First-principles data

GLLB-SC gives trigonal ordered PbMgS0.5Se1.5 in No. 156 (constrained to the Pb2Cd2SSe3 lattice) a harmonic mean of the directional hole effective masses of 0.710 m₀.
HSE06 predicts that rhombohedral ordered Rb0.75K0.25InAsH in No. 160 (remark: doubtful) has a harmonic mean of the directional hole effective masses of 0.204 m₀.
r2SCAN gives tetragonal indium gallium antimonide InGa5Sb6 in No. 115 (remark: doubtful: the gap is so narrow that the bands may be inverted) a harmonic mean of the directional hole effective masses of 0.046 m₀.
mTASK gives monoclinic Cd6S2SeTe3 in No. 8 ((001) biaxial strain, ε∥ = +2%, ε⊥ = 0) a harmonic mean of the directional hole effective masses of 0.362 m₀.
SOGGA gives rhombohedral Cl6GeSr in No. 166 (remark: doubtful: it relaxed to a cell whose proportions differ from the given one's by over 8%) a harmonic mean of the directional hole effective masses of 2.820 m₀, an elastic stiffness c11 of 5.14 GPa, an elastic stiffness c12 of 1.98 GPa, an elastic stiffness c13 of 9.18 GPa and an elastic stiffness c33 of 66.87 GPa.
TASK gives SnGe5S2Te4 in Cm a harmonic mean of the directional hole effective masses of 0.207 m₀.
r2SCAN+SOC predicts that trigonal ordered ZnS0.25Se0.25Te0.5 in No. 156 has a harmonic mean of the directional hole effective masses of 0.257 m₀.
r2SCAN predicts that rhombohedral AsCuK5Sb in No. 160 (remark: doubtful) has a harmonic mean of the directional hole effective masses of 1.253 m₀.
mBJ predicts that Rb3TcO4 in I-42m (+2% uniaxial strain along [100], other dimensions held) (remark: doubtful) has a harmonic mean of the directional hole effective masses of 9.181 m₀.
r2SCAN gives monoclinic thallium palladium mercury chloride Tl2PdHgCl6 in No. 12 a harmonic mean of the directional hole effective masses of 2.085 m₀.
r2SCAN predicts that α-germanium selenide (-0.75% uniaxial deformation along [010]) has a harmonic mean of the directional hole effective masses of 0.982 m₀.
r2SCAN predicts that monoclinic cesium thorium gold telluride Cs2ThAu2Te4 in No. 12 (remark: doubtful) has a harmonic mean of the directional hole effective masses of 0.393 m₀.